First-principles data

1. orthorhombic CuLaNi (Pmma, no. 51): r2SCAN quadrupole coupling size (Ni) 12.6 MHz, highest NQR line (Ni) 6.28 MHz, field gradient Vzz (Cu) 5.22 ×10²¹ V/m², field gradient's asymmetry (Cu) 0.50, quadrupole coupling size (Cu) 27.8 MHz, highest NQR line (Cu) 14.4 MHz